DFT results

crystal; symmetry; method; result
Pd2BC2; I4/mmm, tetragonal; GGA-PBEsol; "D(E) averaged from about 0.2 eV below to about 0.2 eV above EF 0.381 states/eV per atom; Drude plasma energy ħω_p averaged over directions 4.847 eV; in-plane Drude plasma frequency 5.345 eV; c-axis Drude plasma frequency 3.655 eV; direction-averaged ρλ 11.47 10⁻¹⁶ Ω m²; ρλ figure of merit for basal-plane transport 9.996 10⁻¹⁶ Ω m²"
Pt2Ni2GeSi3; Pm, monoclinic; DFT-LDA; D(E) averaged from about 0.2 eV below to about 0.2 eV above EF 0.343 states/eV per atom